Calculations on a film of Rh(001) on LaScO$_{3}$(100) (orthorhombic perovskite structure) with r2SCAN+rVV10 with HSE06 band edges yield a Φ$_{Bn}$ of 2.64 eV.

With r2SCAN with HSE06 band edges, we obtain for Ti$_{2}$Pd on top of AlSb(110) (remark: this method failed its lab check) a Φ$_{Bn}$ of 0.81 eV and a Φ$_{Bp}$ of 0.76 eV.

With r2SCAN with HSE06 band edges, we obtain for C49-TiSi2 on GaAs(110) (remark: this method failed a lab check: a barrier's change between two contacts on one III–V crystal; this method failed a lab check: a barrier's change between two nitrides or other such compounds on Si or Ge) a Φ$_{Bn}$ of 0.373 eV and a Φ$_{Bp}$ of 0.853 eV.

With r2SCAN+rVV10 with HSE06 band edges, we obtain for Ag(111) on NaLuS$_{2}$(0001) (remark: this method failed a lab check: a barrier's change between two metals on one substrate) a Φ$_{Bn}$ of 2.65 eV and a Φ$_{Bp}$ of 0.598 eV.

With r2SCAN+rVV10 with HSE06 band edges, we obtain for TiAl(101) on Al2O3(11−20) (corundum structure) a Φ$_{Bn}$ of 3.03 eV.

Calculations on V2C on GaN(10-10) with r2SCAN with HSE06 band edges (remark: this method failed its lab check) yield a Φ$_{Bn}$ of 0.63 eV and a Φ$_{Bp}$ of 2.52 eV.

Calculations on Pm-3m NbRh3(110) on Ia-3 La2O3(110) with r2SCAN+rVV10 with HSE06 band edges (remark: this method failed a lab check: a barrier's change between two metals on one substrate) yield a Φ$_{Bn}$ of 1.36 eV and a Φ$_{Bp}$ of 3.55 eV.

With r2SCAN with hybrid band edges, we obtain for an InSb channel with a MgO dielectric (remark: a learned potential made the glass; this method failed its lab check) a conduction-band offset (MgO minus InSb) of 2.729 eV and a valence-band offset (InSb minus MgO) of 2.915 eV.

With r2SCAN+rVV10 with HSE06 band edges, we obtain for PrMg$_{2}$(110) on AgInS$_{2}$(101) (remark: this method failed a lab check: a barrier's change between two metals on one substrate; 4f levels left out) a Φ$_{Bn}$ of -0.0534 eV and a Φ$_{Bp}$ of 1.51 eV.

Calculations on Y$_{5}$Ge$_{3}$ on top of Si(100) with r2SCAN with HSE06 band edges yield a Φ$_{Bn}$ of 0.0582 eV and a Φ$_{Bp}$ of 1.06 eV.

Calculations on PtSe$_{2}$(0001) on WS$_{2}$(0001) with r2SCAN+rVV10 with HSE06 band edges (remark: this method failed a lab check: a barrier's change between two metals on one substrate) yield a Φ$_{Bn}$ of 0.984 eV and a Φ$_{Bp}$ of 0.520 eV.

Calculations on a film of Pd(001) on CuAlO$_{2}$(01−12) (delafossite structure) with r2SCAN+rVV10 with HSE06 band edges yield a Φ$_{Bn}$ of 2.05 eV.

Calculations on Sc$_{5}$Sn$_{3}$ on top of 6H-SiC(000-1) with r2SCAN with HSE06 band edges (remark: this method failed its lab check) yield a Φ$_{Bn}$ of 0.80 eV and a Φ$_{Bp}$ of 2.11 eV.

Calculations on a film of Cr(110) on CaMoO$_{4}$(112) (scheelite structure) with r2SCAN+rVV10 with HSE06 band edges yield a Φ$_{Bn}$ of 0.59 eV.

With r2SCAN+rVV10 with HSE06 band edges, we obtain for I4/mmm MoSi2(001) on R3m MoS2(0001) (remark: this method failed a lab check: a barrier's change between two metals on one substrate) a Φ$_{Bn}$ of 0.60 eV and a Φ$_{Bp}$ of 0.81 eV.

Calculations on a film of Pt(001) on Zr-ended CaZrO$_{3}$(010) (orthorhombic perovskite structure) with r2SCAN+rVV10 with HSE06 band edges yield a Φ$_{Bn}$ of 3.00 eV.

Calculations on Fm-3m Co2FeAl(111) on P42/mnm MgSb2O6(001) with r2SCAN+rVV10 with HSE06 band edges (remark: this method failed a lab check: a barrier's change between two metals on one substrate) yield a Φ$_{Bn}$ of 0.248 eV and a Φ$_{Bp}$ of 3.02 eV.

Calculations on amorphous Nb0.6Si0.4O2.3 on 4H-SiC with r2SCAN with hybrid band edges (remark: a learned potential made the glass; this method failed a lab check: barrier for electrons) yield a conduction-band offset (Nb$_{0.6}$Si$_{0.4}$O$_{2.3}$ minus 4H-SiC) of 0.343 eV.

With r2SCAN with HSE06 band edges, we obtain for Ni2Si on AlN(000-1) (remark: this method failed its lab check) a Φ$_{Bn}$ of 2.65 eV and a Φ$_{Bp}$ of 2.96 eV.

With r2SCAN+rVV10 with HSE06 band edges, we obtain for P3121 IrGe4(0001) on I-42d AgAlSe2(103) (remark: this method failed a lab check: a barrier's change between two metals on one substrate) a Φ$_{Bn}$ of 0.91 eV and a Φ$_{Bp}$ of 1.40 eV.

With r2SCAN with HSE06 band edges, we obtain for Y$_{5}$Si$_{3}$ on top of Si(100), with segregated Er (remark: this method failed its lab check; 4f levels left out) a Φ$_{Bn}$ of 0.17 eV and a Φ$_{Bp}$ of 0.95 eV.

Calculations on NbSb$_{2}$(001) on CdSnP$_{2}$(110) with r2SCAN+rVV10 with HSE06 band edges (remark: this method failed a lab check: a barrier's change between two metals on one substrate) yield a Φ$_{Bn}$ of 0.668 eV and a Φ$_{Bp}$ of 0.531 eV.

With r2SCAN+rVV10 with HSE06 band edges, we obtain for Al(100) on Ca$_{4}$As$_{2}$O(001) (remark: this method failed a lab check: a barrier's change between two metals on one substrate) a Φ$_{Bn}$ of 0.732 eV and a Φ$_{Bp}$ of 1.13 eV.

Calculations on PtSi(101) on LaGaO$_{3}$(001) with r2SCAN+rVV10 with HSE06 band edges (remark: this method failed a lab check: a barrier's change between two metals on one substrate) yield a Φ$_{Bn}$ of 2.42 eV and a Φ$_{Bp}$ of 3.09 eV.

Calculations on Ir on BeTe(110) with r2SCAN with HSE06 band edges (remark: this method failed a lab check: a barrier's change between two contacts on one III–V crystal; this method failed a lab check: a barrier's change between two nitrides or other such compounds on Si or Ge) yield a Φ$_{Bn}$ of 1.44 eV and a Φ$_{Bp}$ of 0.97 eV.

Calculations on Mo$_{3}$Al$_{2}$C(110) on AgCl(110) with r2SCAN+rVV10 with HSE06 band edges (remark: this method failed a lab check: a barrier's change between two metals on one substrate) yield a Φ$_{Bn}$ of 1.08 eV and a Φ$_{Bp}$ of 1.28 eV.

Calculations on PdGa on top of SiGe(110) with r2SCAN with HSE06 band edges (remark: this method failed its lab check) yield a Φ$_{Bn}$ of 0.80 eV and a Φ$_{Bp}$ of 0.23 eV.

Calculations on La$_{2}$BiO$_{2}$(101) on InF$_{3}$(01-12) with r2SCAN+rVV10 with HSE06 band edges (remark: this method failed a lab check: a barrier's change between two metals on one substrate) yield a Φ$_{Bn}$ of -0.07 eV and a Φ$_{Bp}$ of 6.51 eV.

Calculations on a film of Bi(0001) on SnO$_{2}$(100) (rutile structure) with r2SCAN+rVV10 with HSE06 band edges yield a Φ$_{Bn}$ of -0.61 eV.

Calculations on HfSiS(001) on rhombohedral GeTe(11-20) with r2SCAN+rVV10 with HSE06 band edges (remark: this method failed a lab check: a barrier's change between two metals on one substrate) yield a Φ$_{Bn}$ of 0.637 eV.

Calculations on P63/mmc Ti(10-11) on Pnnm InS(101) with r2SCAN+rVV10 with HSE06 band edges (remark: this method failed a lab check: a barrier's change between two metals on one substrate) yield a Φ$_{Bn}$ of 0.735 eV and a Φ$_{Bp}$ of 1.15 eV.

Calculations on α-In$_{2}$Se$_{3}$ monolayer (octahedral In down) supported on 1T-TaSe$_{2}$ with r2SCAN+rVV10 with HSE06 band edges (remark: this method failed a lab check: a barrier's change between two contacts, against spectra) yield a Φ$_{Bn}$ of -0.115 eV and a Φ$_{Bp}$ of 1.653 eV.